C₈H₈CoN₄O₂S₂ (space group #14) by r²SCAN+rVV10 shifted to the HSE06 gap -> long-wavelength limit of the optical refractive index n_∞ 1.94, ε_inf 3.77, refractive index at a wavelength of 589 nm 2.04, long-wavelength refractive-index anisotropy 0.614, birefringence at 589 nm 0.732, Abbe value 11
ordered In₀.₂₅Al₀.₇₅N (space group #8) by DFT (r2SCAN) -> formation energy -1.16 eV atom⁻¹
RbGaCl4 (space group Pnma), electrons by r²SCAN+SOC -> absolute Seebeck coefficient S(T = 900 K) at doping level N = 1e+18 cm⁻³ -603 μV K⁻¹, absolute Seebeck coefficient S(T = 900 K) at doping level N = 1e+19 cm⁻³ -406 μV K⁻¹, absolute Seebeck coefficient S(T = 900 K) at doping level N = 1e+20 cm⁻³ -222 μV K⁻¹, absolute Seebeck coefficient S(T = 900 K) at doping level N = 1e+21 cm⁻³ -81 μV K⁻¹
CuAu-ordered CuInSe₂, free holes by r²SCAN+SOC (remark: The undoped crystal's own electrons and holes change the coefficient by 10 μV/K or more up to 10¹⁹ per cm³ at 300 K, up to 10²⁰ at 600 K and up to 10²⁰ at 900 K, and the second set's often at heavier doping and lower temperature too. Those values, of which some even have their sign reversed, hang on the gap, and on giving electrons and holes the same relaxation time. r2SCAN usually makes a gap too narrow) -> absolute Seebeck coefficient S(T = 300 K) at doping level N = 1e+18 cm⁻³ -41 μV K⁻¹, absolute Seebeck coefficient S(T = 300 K) at doping level N = 1e+19 cm⁻³ 191 μV K⁻¹, absolute Seebeck coefficient S(T = 300 K) at doping level N = 1e+20 cm⁻³ 169 μV K⁻¹, absolute Seebeck coefficient S(T = 300 K) at doping level N = 1e+21 cm⁻³ 63 μV K⁻¹
Sb2TeS2 (space group R3m) by r²SCAN+rVV10 -> V/N 26.9 Å³/atom
AgInTeS₄ (space group #74) by hybrid DFT (HSE06) -> ε_inf 9.38, refractive index (RI) 3.06, n_max − n_min 0.520, normal-incidence reflectivity from ε_∞ 0.258, α_e 29.1 Å³ per formula unit
NiSb(0001)/Pd₂Si(0001) interface by r²SCAN+rVV10 -> minimum interfacial distance 2.52 Å
RbTlNpF6 (space group P-31c) by r²SCAN+U -> distance to the convex hull 64 meV atom⁻¹, crystal density 5.62 g cm⁻³
La4Sn3GeO14 (space group R-3m), (20-25) surface by DFT (r2SCAN) (remark: may be polar) -> γ_surf 1.36 J/m^2
SrSn₂P₂ (strontium tin phosphide) (space group #166) by r²SCAN+rVV10 -> bulk modulus K 51 GPa
amorphous indium gallium oxide (In₀.₇₃Ga₀.₂₇O₁.₅) by r²SCAN+rVV10 (remark: a learned potential made the glass) -> mean Z*_Ga 2.92 e, mean Z*_In 3.25 e, mean Z*_O -2.10 e
olivine-type BeAl₂O₄ by DFT (r2SCAN) -> electron band mass 0.44 m_0